Simulation summary

Formula, Symmetry, System, Functional, Remark, Result
InV2O5, Cmcm, -, hybrid DFT (HSE06), -, computed bandgap 0.00 eV
Pd9CuZn2, P4/mmm, "Ga substituting for Zn, 1 in 8", PET-OMAD-S (machine-learned potential), -, ΔE_sub -0.64 eV
orthorhombic Pd5Si, "Cmcm, No. 63", "neutral vacant Pd site (Va_Pd) (next to 2 Si), supercell of 36 atoms, under palladium-rich conditions", MACE-MPA-0 (machine-learned potential), -, E_f 1.43 eV
monoclinic AgZn4Al2, "C2/m, No. 12", -, DFT-PBEsol, -, average volume per atom 15.7 Å³/atom
hexagonal Nb2Cu3Zn, "P63/mmc, No. 194", -, DFT (r2SCAN), -, incompressibility 173 GPa
monoclinic FeTh2Se5, "C2/c, No. 15", -, DFT (r2SCAN), -, one-dimensional r.m.s. amplitude of vibration of iron atoms at 298 K 0.117 Å; one-dimensional r.m.s. amplitude of vibration of thorium atoms at 298 K 0.089 Å; one-dimensional r.m.s. amplitude of vibration of selenium atoms at 298 K 0.094 Å
tetragonal Y2NiPtC, "P4/mmm, No. 123", -, DFT (r2SCAN), -, Fermi-level density of states 0.46 per eV per atom
monoclinic GeSiS3, "P21/c, No. 14", -, r2SCAN+rVV10 shifted to the HSE06 gap, -, RI (long-wavelength limit) 2.48; ion-clamped dielectric constant 6.15; refractive index n (λ = 589 nm) 2.63; static electronic birefringence 0.151; birefringence value (Δn) at λ = 589 nm 0.208; Abbe coefficient 13
monoclinic NaCaSiO3(OH), "P21, No. 4", "F replacing O (F_O), 2a site, fractional coordinates 0.18, 0.0, 0.8, growth limit where the defect forms most readily", r2SCAN with HSE06 band edges, -, formation energy (EF = Eg/2) 1.56 eV
SnGe5Se5Te, P2/m, -, SCAN+rVV10, -, 589 nm reflectivity 75.40 %; refractive index n (λ = 589 nm) 4.038; extinction coefficient κ (λ = 589 nm) 6.347; refractive index n (λ = 193 nm) 0.838; extinction coefficient κ (λ = 193 nm) 1.227
rhombohedral Ga4Al3N4As3, "R3m, No. 160", -, r2SCAN+rVV10+SOC, -, N(E) within ~0.4 eV of EF 0.077 states/eV per atom
tetragonal SrMoO4, -, -, DFT (r2SCAN), -, Fröhlich α for holes 5.7; dimensionless Fröhlich coupling strength for conduction electrons 5.2
monoclinic ordered Sn0.5Ge0.5Te, "Cm, No. 8", "(010) face, slab thickness = 6.4 Å", DFT-PBEsol, -, conduction band minimum below the vacuum level 4.28 eV
rhombohedral BaNb2O3(AsO4)2, "R-3c, No. 167", -, hybrid DFT (HSE06), -, computed minimum vertical gap between the valence and conduction bands 4.09 eV; crystallographic density Dx 4.50 g cm⁻³; signed distance to the hull of all other phases (positive above) 2 meV/atom
monoclinic ordered Ba0.5Sr2.5Ga2, "C2/m, No. 12", -, DFT (r2SCAN), -, average Bader charge of Ba 1.00 e; average Bader charge of Sr 1.20 e; average Bader charge of Ga -1.75 e
rhombohedral Ba4HfIr3O12, "R-3m, No. 166", -, DFT (r2SCAN), -, D(EF) with spin-orbit interaction 0.39 per eV per atom
ε-Bi2O3, Pccn, Fe on Bi's site, r2SCAN with HSE06 band edges, -, ZPL (e⁻ capture at q = +1) 2.01 eV; reorganisation energy λ for electron capture by a centre of charge +1 1.10 eV; PL band maximum ħω_max for radiative capture of a CBM electron in charge state +1 0.91 eV; FWHM at 300 K of the luminescence from electron capture by a centre of charge +1 0.67 eV
orthorhombic CaHfZr2N4, "Imma, No. 74", -, DFT (r2SCAN), -, ωp 5.53 eV; RMS Fermi velocity 8.17 ×10⁵ m/s; figure of merit ρ0λ 13.7 ×10⁻¹⁶ Ω m²; lowest plasma frequency ωp 5.33 eV; ħω_p (max) 5.78 eV; best-axis ρλ 12.8 ×10⁻¹⁶ Ω m²
orthorhombic Y5Ag2Si2, "Cmce, No. 64", -, DFT (r2SCAN), -, imaginary part of the dielectric constant due to interband transitions at 3 eV 9.3; imaginary part of the dielectric constant due to interband transitions at 5 eV 6.0
monoclinic Ga2AlPSe3, "Cm, No. 8", -, DFT-PBEsol, -, hole effective mass (harmonic mean over directions) 0.772 m_e
tetragonal Ba2AgAu3Sb4, "P-4m2, No. 115", -, r2SCAN+rVV10, -, reflectivity (450 nm) 49 %; reflectivity (550 nm) 45 %; reflectivity (633 nm) 43 %; reflectivity (650 nm) 43 %
monoclinic As2Te3(201) with a trigonal BaMg2As2(0001) overlayer, -, -, r2SCAN+rVV10, -, interface separation energy 0.376 J m⁻²; minimum interfacial distance 2.67 Å; interface dipole -0.391 eV
tetragonal Ca8Bi5As, "I-4, No. 82", -, hybrid DFT (HSE06), -, computed bandgap 0.00 eV
CaAl4O7, C2/c, -, DFT (r2SCAN), -, Pugh's ratio B/G 2.12; longitudinal sound velocity 8.34 km s⁻¹; sound velocity vT (shear mode) 4.49 km s⁻¹; average speed of sound 5.01 km s⁻¹; Debye temperature 646 K; glass limit of κ_lat 1.8 W/(m·K)
orthorhombic Na2GaVF8, "Cmmm, No. 65", -, hybrid DFT (HSE06), -, computed bandgap 3.64 eV
trigonal KAlW2O8, "P-3m1, No. 164", -, DFT (r2SCAN), -, energy above the convex hull 11 meV/atom; E_coh 6.15 eV atom⁻¹; crystallographic density Dx 4.96 g cm⁻³; heat of formation with spin-orbit effects included -2.545 eV atom⁻¹
Sr2Ge3O8, C2/m, electrons, HSE06+SOC, -, Seebeck coefficient at 300 K and a carrier concentration of 1e+18 cm⁻³ -368 μV K⁻¹; Seebeck coefficient at 300 K and a carrier concentration of 1e+19 cm⁻³ -181 μV K⁻¹; Seebeck coefficient at 300 K and a carrier concentration of 1e+20 cm⁻³ -53 μV K⁻¹
rhombohedral In3Al2As2Sb3, "R3m, No. 160", -, hybrid DFT (HSE06), -, computed bandgap 0.33 eV
tetragonal Sr2NdCu2NbO8, "I4/mcm, No. 140", -, r2SCAN shifted to the HSE06 gap, 4f levels left out, direct optical absorption onset E_onset at 1 μm⁻¹ 3.17 eV; computed E_onset − Eg 0.57 eV; direct optical absorption onset E_onset at 10 μm⁻¹ 3.30 eV; 589 nm absorption coefficient due to k-conserving transitions 0.00 per μm; η_max of an ideal 0.5 μm thick solar cell (direct transitions only) 2.3 %
tetragonal Mg2Ag, "I4/mmm, No. 139", -, DFT (r2SCAN), -, computed bandgap 0.00 eV
monoclinic Pd4PtSe, "C2/m, No. 12", -, PBEsol+DMFT, -, largest long-lived d-shell local moment in the paramagnetic state 0.043 μ_B; max. instantaneous d moment 0.724 μ_B; quasiparticle mass enhancement factor m*/mb 1.061
rhombohedral RuPt2AgCu4, "R-3m, No. 166", +1.5% (11-20) biaxial strain, DFT (r2SCAN), -, N(E) within ~0.2 eV of EF 0.499 states/eV per atom; spin polarisation in the vicinity of the Fermi level -57.35 %; highest spin moment of any atom 1.764 μ_B